zinc cobalt tungsten oxide Zn2CoWO6 (No. 146); r2SCAN+U; stiffness matrix element C$_{15}$: 1.0 GPa
trigonal Mg$_{3}$RhPd$_{2}$ (P$\bar{3}$m1); r²SCAN; stiffness matrix element C$_{11}$: 200 GPa; stiffness matrix element C$_{12}$: 73.6 GPa; stiffness matrix element C$_{13}$: 66.9 GPa; stiffness matrix element C$_{33}$: 208 GPa; stiffness matrix element C$_{44}$: 56.3 GPa; stiffness matrix element C$_{14}$: -8.9 GPa
triclinic C$_{14}$H$_{24}$F$_{4}$N$_{4}$Ti (P$\bar{1}$); r2SCAN+rVV10; stiffness matrix element C$_{24}$: 4.7 GPa; stiffness matrix element C$_{25}$: 2.3 GPa; stiffness matrix element C$_{26}$: -1.8 GPa; stiffness matrix element C$_{34}$: 0.9 GPa; stiffness matrix element C$_{35}$: -1.0 GPa; stiffness matrix element C$_{36}$: 2.9 GPa
monoclinic YCuTe$_{2}$ (P2/m); r2SCAN+rVV10; stiffness matrix element C$_{44}$: 30.9 GPa; stiffness matrix element C$_{55}$: 11.0 GPa; stiffness matrix element C$_{66}$: 25.1 GPa; stiffness matrix element C$_{15}$: 6.3 GPa; stiffness matrix element C$_{25}$: 3.9 GPa; stiffness matrix element C$_{35}$: -4.7 GPa